Simulation summary

formula	space group	theory	remark	result	expt.
Ba2CmReO6	#225	DFT-r2SCAN	-	distance to the convex hull 5 meV/atom; cohesive energy (E_coh) 6.05 eV per atom; Fermi-level density of states 0.39 per eV per atom; band value of the electronic specific heat coefficient 1.11 ×10⁻⁴ k_B/K per atom; density 8.69 g/cc; net magnetic moment 5 μB per formula unit	-
amorphous B27Ta15W58	-	DFT-r2SCAN	a learned potential made the glass	phonon contribution to the entropy at 300 K 3.51 k_B per atom; zero-point vibrational energy (ZPVE) 46.3 meV/atom	-
P1 S4 Sc1	#2	r²SCAN+rVV10	-	CV,m at 50 K 25.8 J/(mol K); CV,m at 100 K 64.8 J/(mol K); CV,m at 200 K 108.6 J/(mol K); CV,m at 298 K 126.6 J/(mol K); CV,m at 600 K 142.8 J/(mol K); CV,m at 1000 K 147.0 J/(mol K)	-
LaScNi4	F-43m	DFT-r2SCAN	-	distance to the convex hull 62 meV/atom; cohesive energy (E_coh) 4.75 eV per atom; Fermi-level density of states 0.38 per eV per atom; band value of the electronic specific heat coefficient 5.40 mJ/(mol K²); density 7.80 g/cc	-
NASICON-type NaZr2(PO4)3	-	DFT-r2SCAN	-	CV,m at 50 K 56 J/(mol K); CV,m at 100 K 135 J/(mol K); CV,m at 200 K 238 J/(mol K); CV,m at 298 K 299 J/(mol K); CV,m at 600 K 389 J/(mol K); CV,m at 1000 K 425 J/(mol K)	-
B3 Ba4 N6 Na1	#229	DFT-r2SCAN	-	CV,m at 50 K 81 J/(mol K); CV,m at 100 K 162 J/(mol K); CV,m at 200 K 232 J/(mol K); CV,m at 298 K 266 J/(mol K); CV,m at 600 K 311 J/(mol K); CV,m at 1000 K 332 J/(mol K)	-
Cr2 Mn1 S4	#12	DFT-r2SCAN	-	CV,m at 50 K 24.5 J/(mol K); CV,m at 100 K 77.7 J/(mol K); CV,m at 200 K 135.8 J/(mol K); CV,m at 298 K 155.4 J/(mol K); CV,m at 600 K 169.4 J/(mol K); CV,m at 1000 K 172.9 J/(mol K)	-
Al4 Pd1 Ru3	#229	DFT-PBEsol	-	average linear thermal expansion coefficient at 300 K 8.350 10⁻⁶/K; mode-averaged Grüneisen parameter at T = 300 K 1.869; Cp(300 K) 182.88 J/(mol K); standard entropy at 298.15 K 200.80 J/(mol K)	-
Hf1 Os1	#221	DFT-r2SCAN	-	distance to the convex hull 0.0 meV/atom; cohesive energy (E_coh) 8.01 eV per atom; Fermi-level density of states 0.13 per eV per atom; band value of the electronic specific heat coefficient 0.62 mJ/(mol K²); density 17.93 g/cc; formation energy E_f calculated with spin–orbit coupling (SOC) -0.779 eV per atom	formation enthalpy -93.4 kJ/mol
amorphous Ta0.46Ti0.31Pb0.23O2	-	r²SCAN+rVV10	a learned potential made the glass	phonon contribution to the entropy at 300 K 2.67 k_B per atom; zero-point vibrational energy (ZPVE) 67.2 meV/atom	-
La6 Ni1 Sb2	#189	r²SCAN+rVV10	-	distance to the convex hull 38 meV/atom; cohesive energy (E_coh) 4.74 eV per atom; Fermi-level density of states 0.83 per eV per atom; band value of the electronic specific heat coefficient 17.55 mJ/(mol K²); density 6.83 g/cc; formation energy E_f calculated with spin–orbit coupling (SOC) -0.760 eV per atom	-
Ca1 La1 Pd1 Si2	#12	DFT-r2SCAN	-	distance to the convex hull 25 meV/atom; cohesive energy (E_coh) 4.74 eV per atom; Fermi-level density of states 0.47 per eV per atom; band value of the electronic specific heat coefficient 5.60 mJ/(mol K²); density 4.93 g/cc	-
TaV2Rh	P42/mmc	DFT-r2SCAN	-	distance to the convex hull 79 meV/atom; cohesive energy (E_coh) 5.97 eV per atom; Fermi-level density of states 0.57 per eV per atom; band value of the electronic specific heat coefficient 5.36 mJ/(mol K²); density 10.88 g/cc; formation energy E_f calculated with spin–orbit coupling (SOC) -0.290 eV per atom	-
Mn8 Si1	#42	DFT-r2SCAN	-	distance to the convex hull 52 meV/atom; cohesive energy (E_coh) 3.46 eV per atom; Fermi-level density of states 0.65 per eV per atom; band value of the electronic specific heat coefficient 13.77 mJ/(mol K²); density 6.39 g/cc	-
Cu2 S4 Sn1 Zn1	#31	DFT-r2SCAN	-	S_vib at 50 K 30.4 J/(mol K); S_vib at 100 K 87.2 J/(mol K); S_vib at 200 K 184.0 J/(mol K); S_vib at 298 K 253.6 J/(mol K); S_vib at 600 K 385.6 J/(mol K); S_vib at 1000 K 486.4 J/(mol K)	-
Co1 Ti1 Y1	#129	DFT-r2SCAN	-	distance to the convex hull 150 meV/atom; cohesive energy (E_coh) 4.63 eV per atom; Fermi-level density of states 1.34 per eV per atom; band value of the electronic specific heat coefficient 9.51 mJ/(mol K²); density 5.73 g/cc	-